DFT results

Compound  Method  Remark  Result
film of ZrMo₂ on GaN (000-1)  r2SCAN with HSE06 band edges  this method failed its lab check  Schottky barrier Φ_n 0.38 eV; Schottky barrier Φ_p 2.78 eV
amorphous Hf0.8Al0.2O1.9 on monolayer MoTe2  r2SCAN with hybrid band edges  a learned potential made the glass; this method failed its lab check  electron barrier height 1.802 eV; hole barrier height 3.215 eV